Calculated properties

r²SCAN gives GeIrSn2Sr (#107) a reflectivity for light of wavelength 450 nm of 53 %, a reflectivity for light of wavelength 550 nm of 50 %, a reflectivity for light of wavelength 633 nm of 56 % and a reflectivity for light of wavelength 650 nm of 56 %. r²SCAN predicts that AlIr4Ti3 (#51) has a reflectivity for light of wavelength 450 nm of 53 %, a reflectivity for light of wavelength 550 nm of 53 %, a reflectivity for light of wavelength 633 nm of 52 % and a reflectivity for light of wavelength 650 nm of 51 %. r²SCAN gives B4C4Ta7 (#71) a reflectivity for light of wavelength 450 nm of 56 %, a reflectivity for light of wavelength 550 nm of 55 %, a reflectivity for light of wavelength 633 nm of 53 % and a reflectivity for light of wavelength 650 nm of 53 %. r²SCAN gives AlAu4Ge (#15) a reflectivity for light of wavelength 450 nm of 69 %, a reflectivity for light of wavelength 550 nm of 71 %, a reflectivity for light of wavelength 633 nm of 74 % and a reflectivity for light of wavelength 650 nm of 74 %. r²SCAN predicts that B4NbV (#71) has a reflectivity for light of wavelength 450 nm of 44 %, a reflectivity for light of wavelength 550 nm of 63 %, a reflectivity for light of wavelength 633 nm of 71 % and a reflectivity for light of wavelength 650 nm of 71 %. r²SCAN predicts that Zr5AgBi3 (P63/mcm) has a reflectivity for light of wavelength 450 nm of 45 %, a reflectivity for light of wavelength 550 nm of 48 %, a reflectivity for light of wavelength 633 nm of 51 % and a reflectivity for light of wavelength 650 nm of 51 %. r²SCAN gives Ir2Y2Zn3 (#12) a reflectivity for light of wavelength 450 nm of 47 %, a reflectivity for light of wavelength 550 nm of 52 %, a reflectivity for light of wavelength 633 nm of 58 % and a reflectivity for light of wavelength 650 nm of 59 %. r²SCAN gives AgCuSc (#129) a reflectivity for light of wavelength 450 nm of 44 %, a reflectivity for light of wavelength 550 nm of 53 %, a reflectivity for light of wavelength 633 nm of 47 % and a reflectivity for light of wavelength 650 nm of 46 %. r²SCAN predicts that CaCu3La2 (#123) has a reflectivity for light of wavelength 450 nm of 49 %, a reflectivity for light of wavelength 550 nm of 50 %, a reflectivity for light of wavelength 633 nm of 47 % and a reflectivity for light of wavelength 650 nm of 48 %. r²SCAN gives MoTa2V3 (#166) a reflectivity for light of wavelength 450 nm of 64 %, a reflectivity for light of wavelength 550 nm of 60 %, a reflectivity for light of wavelength 633 nm of 62 % and a reflectivity for light of wavelength 650 nm of 62 %. r²SCAN predicts that Ir4Ni3W2 (#12) has a reflectivity for light of wavelength 450 nm of 61 %, a reflectivity for light of wavelength 550 nm of 58 %, a reflectivity for light of wavelength 633 nm of 59 % and a reflectivity for light of wavelength 650 nm of 59 %. r²SCAN gives AuCu2Pd2 (#12) a reflectivity for light of wavelength 450 nm of 54 %, a reflectivity for light of wavelength 550 nm of 59 %, a reflectivity for light of wavelength 633 nm of 63 % and a reflectivity for light of wavelength 650 nm of 64 %. r²SCAN predicts that GdMgNi4 (F-43m) has a reflectivity for light of wavelength 450 nm of 49 %, a reflectivity for light of wavelength 550 nm of 55 %, a reflectivity for light of wavelength 633 nm of 64 % and a reflectivity for light of wavelength 650 nm of 66 %. r²SCAN predicts that InNdRh (#189) has a reflectivity for light of wavelength 450 nm of 57 %, a reflectivity for light of wavelength 550 nm of 52 %, a reflectivity for light of wavelength 633 nm of 49 % and a reflectivity for light of wavelength 650 nm of 48 %. r²SCAN gives CoRuSi2Sr (#119) a reflectivity for light of wavelength 450 nm of 38 %, a reflectivity for light of wavelength 550 nm of 42 %, a reflectivity for light of wavelength 633 nm of 43 % and a reflectivity for light of wavelength 650 nm of 42 %. r²SCAN predicts that CCuNb2 MAX phase has a reflectivity for light of wavelength 450 nm of 46 %, a reflectivity for light of wavelength 550 nm of 48 %, a reflectivity for light of wavelength 633 nm of 50 % and a reflectivity for light of wavelength 650 nm of 51 %. r²SCAN gives TiNi2Ga5 (I4/mmm) a reflectivity for light of wavelength 450 nm of 57 %, a reflectivity for light of wavelength 550 nm of 57 %, a reflectivity for light of wavelength 633 nm of 56 % and a reflectivity for light of wavelength 650 nm of 56 %. r²SCAN gives VIr2Pd (Ama2) a reflectivity for light of wavelength 450 nm of 70 %, a reflectivity for light of wavelength 550 nm of 68 %, a reflectivity for light of wavelength 633 nm of 65 % and a reflectivity for light of wavelength 650 nm of 65 %. r²SCAN gives Ba2Pd6SbSn (#12) a reflectivity for light of wavelength 450 nm of 54 %, a reflectivity for light of wavelength 550 nm of 49 %, a reflectivity for light of wavelength 633 nm of 51 % and a reflectivity for light of wavelength 650 nm of 51 %. r2SCAN+rVV10 gives BaBi4O6Br2 (I4/mmm) a reflectivity for light of wavelength 450 nm of 21 %, a reflectivity for light of wavelength 550 nm of 21 %, a reflectivity for light of wavelength 633 nm of 20 % and a reflectivity for light of wavelength 650 nm of 20 %. r²SCAN gives CoFeVZn (#216) a reflectivity for light of wavelength 450 nm of 63 %, a reflectivity for light of wavelength 550 nm of 58 %, a reflectivity for light of wavelength 633 nm of 54 % and a reflectivity for light of wavelength 650 nm of 55 %. r²SCAN predicts that Ge4MgRu (#140) has a reflectivity for light of wavelength 450 nm of 57 %, a reflectivity for light of wavelength 550 nm of 55 %, a reflectivity for light of wavelength 633 nm of 58 % and a reflectivity for light of wavelength 650 nm of 58 %. r2SCAN+rVV10 gives Ag2GaTeSe4 (P1) a reflectivity for light of wavelength 450 nm of 36 %, a reflectivity for light of wavelength 550 nm of 38 %, a reflectivity for light of wavelength 633 nm of 34 % and a reflectivity for light of wavelength 650 nm of 33 %. r²SCAN gives Al5Se8 (#216) a reflectivity for light of wavelength 450 nm of 21 %, a reflectivity for light of wavelength 550 nm of 17 %, a reflectivity for light of wavelength 633 nm of 14 % and a reflectivity for light of wavelength 650 nm of 14 %. r²SCAN predicts that BCa2GaPt6 (#166) has a reflectivity for light of wavelength 450 nm of 55 %, a reflectivity for light of wavelength 550 nm of 53 %, a reflectivity for light of wavelength 633 nm of 55 % and a reflectivity for light of wavelength 650 nm of 54 %. r²SCAN predicts that CaLaAuSi3 (Fmmm) has a reflectivity for light of wavelength 450 nm of 44 %, a reflectivity for light of wavelength 550 nm of 46 %, a reflectivity for light of wavelength 633 nm of 41 % and a reflectivity for light of wavelength 650 nm of 42 %. r²SCAN predicts that Mg5AuGa4 (P4/mmm) has a reflectivity for light of wavelength 450 nm of 69 %, a reflectivity for light of wavelength 550 nm of 86 %, a reflectivity for light of wavelength 633 nm of 92 % and a reflectivity for light of wavelength 650 nm of 93 %. r²SCAN predicts that Y3Rh2Sn3 (Cmcm) has a reflectivity for light of wavelength 450 nm of 44 %, a reflectivity for light of wavelength 550 nm of 46 %, a reflectivity for light of wavelength 633 nm of 42 % and a reflectivity for light of wavelength 650 nm of 43 %. r2SCAN+rVV10 predicts that La4PSSb2 (#10) has a reflectivity for light of wavelength 450 nm of 34 %, a reflectivity for light of wavelength 550 nm of 31 %, a reflectivity for light of wavelength 633 nm of 31 % and a reflectivity for light of wavelength 650 nm of 32 %. r²SCAN predicts that Au2ZrSn (I4/mmm) has a reflectivity for light of wavelength 450 nm of 58 %, a reflectivity for light of wavelength 550 nm of 62 %, a reflectivity for light of wavelength 633 nm of 60 % and a reflectivity for light of wavelength 650 nm of 59 %. r²SCAN gives CaIr2Si2 (#139) a reflectivity for light of wavelength 450 nm of 40 %, a reflectivity for light of wavelength 550 nm of 44 %, a reflectivity for light of wavelength 633 nm of 48 % and a reflectivity for light of wavelength 650 nm of 49 %. r²SCAN predicts that Ba2MgNiIn6 (R-3m) has a reflectivity for light of wavelength 450 nm of 60 %, a reflectivity for light of wavelength 550 nm of 61 %, a reflectivity for light of wavelength 633 nm of 68 % and a reflectivity for light of wavelength 650 nm of 69 %.